1. CoCu8 (I4/mmm): DFT-r2SCAN (remark: other calculations of this phase find no net moment) total spin moment 1.78 μB per formula unit
2. MgZnIn4Ge2N8 (Pc): r²SCANh total spin moment 0.00 μB per formula unit
3. SrSiB2O6 (Cc): DFT-PBE total spin moment 0.00 μB per formula unit
4. PbVS3 (P63/mmc): r²SCAN+rVV10 (remark: another spin order may be lower) total spin moment 0.74 μB per formula unit
5. Ba2MnN4 (Fmmm): DFT (LDA) (remark: doubtful; another spin order may be lower) total spin moment 0.95 μB per formula unit
6. HfRu3N4 (Pm-3m): r²SCAN+D3(BJ) (remark: another spin order may be lower) total spin moment 2.95 μB per formula unit
7. Cs2RbHf3Ge3SbO16 (Cc): r²SCANh total spin moment 0.00 μB per formula unit
8. BeSi2Sb2 (Pmma): r²SCAN+rVV10 total spin moment 0.00 μB per formula unit
9. CoPd7Si2 (I4/mmm): DFT-PBEsol (remark: another spin order may be lower) total spin moment 2.53 μB per formula unit
10. CeTaC2 (R-3m): DFT-r2SCAN total spin moment 0.00 μB per formula unit
11. Lu2IrCo (P4/mmm): DFT-HSE06 (remark: another spin order may be lower) total spin moment 0.60 μB per formula unit
12. KZn4P3 (R-3m): r²SCAN+rVV10 total spin moment 0.00 μB per formula unit
13. K2CdH4 (Pnma): DFT-r2SCAN total spin moment 0.00 μB per formula unit
14. Li2NiGe2 (I41/amd): DFT-r2SCAN total spin moment 0.00 μB per formula unit
15. SrZrCo2 (P4/mmm): DFT-PBEsol total spin moment 0.35 μB per formula unit
16. Ti4Pd3Au (Pm): DFT-r2SCAN (remark: another spin order may be lower) total spin moment 2.55 μB per formula unit
17. Sn2IrO6 (Cmmm): DFT-r2SCAN (remark: the magnetic order is undecided) total spin moment 0.24 μB per formula unit
18. NiAs-type CrTe: WC (remark: not the ground state) total spin moment 0.00 μB per formula unit
19. zinc-blende ZnSe (F-43m): r²SCAN+rVV10 total spin moment 0.00 μB per formula unit
20. LiBiCr4O8 (Imm2): DFT-r2SCAN total spin moment 0.00 μB per formula unit
21. Mg4FeRh5 (P4/mmm): DFT-r2SCAN total spin moment 4.57 μB per formula unit
22. Co3PdPt2 (P3m1): revPBE (remark: another spin order may be lower) total spin moment 6.48 μB per formula unit
23. Ir3Co (Cmmm): PW91 total spin moment 0.00 μB per formula unit
24. Li3MnFe4O8 (P1): DFT-r2SCAN total spin moment 0.00 μB per formula unit
25. Fe3Al2Si3O12 garnet: r²SCAN+U (remark: the magnetic order is undecided) total spin moment 0.00 μB per formula unit
26. GaIrTe4 (P2/m): r²SCAN+D4 total spin moment 0.00 μB per formula unit
27. MnSe (P63/mmc): DFT-r2SCAN (remark: not the ground state; doubtful: it relaxed to a cell whose proportions differ from the given one's by over 8%) total spin moment 5.00 μB per formula unit
28. Y4SiSe3 (I4/mmm): DFT-r2SCAN total spin moment 0.00 μB per formula unit
29. CoIrBeB2 (P4/nmm): DFT-r2SCAN (remark: the magnetic order is undecided) total spin moment 0.31 μB per formula unit
30. WVS2Se2 (P3m1): r²SCAN+rVV10 (remark: another spin order may be lower) total spin moment 0.93 μB per formula unit
31. spinel MgFe2O4: r²SCAN+U total spin moment 0.00 μB per formula unit
32. Sc2Mg3N (P-3m1): DFT-r2SCAN total spin moment 0.00 μB per formula unit